1. SrSbO2I in Cmcm: DFT (r2SCAN) quadrupole coupling size (Sb) 337 MHz, highest NQR line (Sb) 99.8 MHz, field gradient Vzz (O) 6.10 ×10²¹ V/m², field gradient's asymmetry (O) 0.74, quadrupole coupling size (O) 3.78 MHz, highest NQR line (O) 1.04 MHz
2. BaHfBi2 in R-3m: optB88-vdW density of states within about 0.2 eV of the Fermi level 0.235 states/eV per atom, mean Fermi velocity 5.437 10⁵ m/s
3. Li4P2S6 in P-3m1, Cl on S's site, site 6i at 0.23 0.77 0.24, in the growth that favours it most: r2SCAN with HSE06 band edges formation energy with Fermi level in mid gap 1.57 eV
4. CrPd3Au12 in P4/mmm: DFT (r2SCAN) volume 16.9 Å³ per atom
5. hexagonal Na3Sb in P63/mmc: PBE0 calculated least direct gap 1.55 eV [measured: band gap = 1.1 eV (hexagonal, Na3As type, n-type)]
6. CoNi2Rh in I4/mmm: r2SCAN + SOC spin magnetisation 1.16 T
7. CePr3Pm2N6 in C2/m: DFT (r2SCAN) states at the Fermi level per eV per atom of its element (Ce 5d) 0.14, states at the Fermi level per eV per atom of its element (Ce 4f) 1.02, states at the Fermi level per eV per atom of its element (Pr 5d) 0.29, states at the Fermi level per eV per atom of its element (Pm 5d) 0.24, states at the Fermi level per eV per atom of its element (N 2p) 0.038
8. C11H16Cl3N5Pd in P-1: r2SCAN+rVV10 electrons per atom (filled shells, Pd 4d) 8.7, band centre from the valence band top (filled shells, Pd 4d) -1.71 eV, electrons per atom (filled shells, C 2p) 2.7, band centre from the valence band top (filled shells, C 2p) -5.35 eV, electrons per atom (filled shells, N 2p) 3.8, band centre from the valence band top (filled shells, N 2p) -5.62 eV
9. PbAl4O7 in C2/c, neutral missing oxygen atom, O-rich regime: DFT (r2SCAN) formation energy 6.18 eV
10. C16H24CoN2O14S2 in P-1: r2SCAN+rVV10 nearest neighbours (H–O) 0.98 Å, nearest neighbours (H–C) 1.08 Å, nearest neighbours (N–O) 1.23 Å, nearest neighbours (C–O) 1.25 Å, nearest neighbours (C–C) 1.38 Å, nearest neighbours (C–S) 1.74 Å
11. Ta3Al2 in P4132: DFT (r2SCAN) states at the Fermi level per eV per atom of its element (Ta 5d) 0.74, states at the Fermi level per eV per atom of its element (Al 3p) 0.19
12. LaCu9Al4 in I4/mcm: DFT (r2SCAN) electrons per atom (filled shells, Al 3p) 2.7, band centre from the Fermi level (filled shells, Al 3p) -3.29 eV
13. FeNi4Rh4 in I4/mmm: DFT (r2SCAN) resistivity times mean free path along worst axis 10.9 ×10⁻¹⁶ Ω m², spin polarisation of current 35 %
14. wurtzite AlP, free carriers (electrons): HSE06 + SOC highest power factor over relaxation time (with a coefficient of at least 100 microvolt per K, 300 K) 23 ×10¹⁰ W/(m K² s)
15. MgCd3O4 in P-43m: DFT (PBEsol) (remark: without LO-TO splitting) highest zone-center phonon frequency 490 cm⁻¹
16. CdBeS2 in Pna21: DFT (r2SCAN) mean on site force constant (Cd) 102 N/m, mean on site force constant (Be) 124 N/m, mean on site force constant (S) 154 N/m
17. AgNCO in P21/m, germanium on the silver site, sublattice concentration 1/8: rVV10 net spin moment of the cell 1 μB, largest spin moment on one atom 0.180 μB
18. Ir5Rh4(001) slab in Immm, slab thickness = 22.8 Å: DFT (PBEsol) surface energy 3.22 J/m²
19. Fe2N in P-1: DFT (r2SCAN) mean Bader basin volume (Fe) 10.5 Å³, mean Bader basin volume (N) 9.6 Å³
20. Zr3InN in R-3c: DFT (r2SCAN) mean interband ε2 from 800 to 2500 nm 35
21. EuOsSi2 in P21/m: DFT (r2SCAN) shear modulus 64 GPa, Young's modulus 164 GPa
22. Y2Ir2Ga in C2/c: DFT (r2SCAN) wavelength (dip in reflectance) 410 nm, reflectance (dip in reflectance) 45 %
23. HfIr3/ZnO(0001): r2SCAN with HSE06 band edges (remark: this method failed its lab check) electron barrier -0.33 eV, hole barrier 2.83 eV
24. Co5Al8 in I-43m: DFT (r2SCAN) density 5.19 g/cm³, energy above competing phases 179 meV/atom, cohesive energy 4.32 eV/atom, states at Fermi level 0.29 per eV per atom
25. WZ AlAs, at 4 gigapascals: PET-OMat-S+D3(BJ) (machine-learned potential) mean lattice thermal conductivity at 300 K 58.49 W/(m K), lattice thermal conductivity across the c axis at 300 K 55.83 W/(m K), lattice thermal conductivity along the c axis at 300 K 63.80 W/(m K), mean lattice thermal conductivity at 300 K with a single isotope of each element 58.49 W/(m K) [measured: AlAs (F-43m) at ambient pressure: thermal conductivity = 0.8 W/(cm K) (300 K), thermal conductivity = 84 W/(m K) (bulk, approximate value)]
26. Na2Cu4S3 in C2/m, free carriers (electrons): r2SCAN + SOC (remark: The undoped crystal's own electrons and holes change the coefficient by 10 μV/K or more up to 10¹⁸ per cm³ at 300 K, up to 10²⁰ at 600 K and up to 10²⁰ at 900 K, and the second set's often at heavier doping and lower temperature too. Those values, of which some even have their sign reversed, hang on the gap, and on giving electrons and holes the same relaxation time. r2SCAN usually makes a gap too narrow. HSE06 gives these bands a gap of 0.78 eV) Seebeck coefficient at 600 K (doping 1e+18 per cm³) 44 μV/K, Seebeck coefficient at 600 K (doping 1e+19 per cm³) -33 μV/K, Seebeck coefficient at 600 K (doping 1e+20 per cm³) -146 μV/K, Seebeck coefficient at 600 K (doping 1e+21 per cm³) -61 μV/K
27. Rh3Ga(100) slab in I4/mmm, slab thickness = 3.8 Å: DFT (r2SCAN) work function 4.90 eV
28. dolomite-type SrMgC2O6, (0001) plane strained biaxially by -1%: DFT (r2SCAN) lowest optical phonon at the zone centre (negative if imaginary) 92.88 cm⁻¹, mean electronic relative permittivity 2.616, long-wavelength refractive index (mean over directions) 1.617, birefringence (extraordinary less ordinary index) -0.160
29. SrErCuS3 in Cmcm: DFT (r2SCAN) formation energy -1.96 eV per atom
30. LaFeSi in P4/nmm: DFT (r2SCAN) bulk modulus 63 GPa
31. RuAsO4 in I41md: PBEsol+U elastic constant (C11) 475 GPa, elastic constant (C12) 13.0 GPa, elastic constant (C13) 136 GPa, elastic constant (C33) 586 GPa, elastic constant (C44) 111 GPa, elastic constant (C66) 18.2 GPa
32. SrAlPt2Sn in I-4m2: GAM lowest optical phonon at the zone centre (negative if imaginary) 71.46 cm⁻¹